We ran a model fitted to full electron-phonon transport (PBEsol, on bands fitted to HSE06's) on BeAl2C2 (I-42d) (carriers: electrons) and found that its n-type PF_max is 34 μW/(cm K²).